Formula, Space group, System, Functional, Remark, Result
Li2Sc2Au2InAl, P-4m2, -, r2SCAN, -, average volume of lithium atoms by Bader partitioning 3.5 Å3; average volume of scandium atoms by Bader partitioning 11.9 Å3; average volume of gold atoms by Bader partitioning 33.8 Å3; average volume of indium atoms by Bader partitioning 25.4 Å3; average volume of aluminum atoms by Bader partitioning 13.7 Å3
orthorhombic As1 Au5 Sr6, "Immm, no. 71", -, r2SCAN, -, interband contribution to ε_2 at 3 eV 6.3; interband contribution to ε_2 at 5 eV 5.1
orthorhombic Ge1 Se4 Sn1, "P222_1, no. 17", superlattice period 2 + 2, r2SCAN, -, calculated VBM–CBM gap 1.90 eV
glassy Se0.8As0.2, -, -, r2SCAN with HSE06's shift, "a learned potential made the glass; this method failed a lab check: Tauc gap, between like materials", calculated Tauc gap 1.523 eV
rhombohedral Ca1 I1 Sn1, "R-3m, no. 166", -, r2SCAN+rVV10, -, electron effective mass m* 0.33 m₀
orthorhombic Cu1 F6 K1 Ni1, "Imma, no. 74", -, r2SCAN+U, -, minimum copper–fluorine bond distance d_min 1.88 Å; minimum nickel–fluorine bond distance d_min 1.95 Å; minimum potassium–fluorine bond distance d_min 2.80 Å
CaPtZn, Cmcm, -, r2SCAN, -, main component V_zz of the EFG tensor at Ca -2.53 ×10²¹ V/m²; η of the EFG at Ca 0.82; absolute value of the nuclear quadrupole coupling constant of calcium 2.50 MHz; position of the highest-frequency peak in the calcium NQR spectrum 0.497 MHz; main component V_zz of the EFG tensor at Zn 9.06 ×10²¹ V/m²; η of the EFG at Zn 0.27
amorphous B0.7La0.3O1.5 on 4H-SiC, -, -, r2SCAN with hybrid band edges, a learned potential made the glass, valence-band edge of the semiconductor above that of the insulator 2.263 eV
Mg2Ge3O8, C2/m, -, r2SCAN, -, elongation of the equilibrium morphology 1.1; Wulff shape flatness 1.231; percentage of total facet area from the dominant form in the equilibrium morphology 39 %; Wulff-averaged surface energy 1.06 J m-2; E_form (5 nm NP) -2.099 eV/atom; sphericity of the Wulff shape 0.90
cubic Co1 Ga1 Mn2, "F-43m, no. 216", -, mBEEF, -, V/N 12.7 Å3/atom
L12 ErPt3, -, -, r2SCAN, -, main component V_zz of the EFG tensor at Er 0.00 ×10²¹ V/m²
cubic Co4 Mg1 Y1, "F-43m, no. 216", -, r2SCAN, -, unscreened Drude ħω_p 4.09 eV; lowest plasmon frequency 13.96 eV; localized surface plasmon resonance quality factor −ε_1/ε_2 at 633 nm 0.60; total solar absorptance of an opaque surface 36 %; T_vis of a 10 nm film 26 %; average interband ε₂ between 800 and 2500 nm 48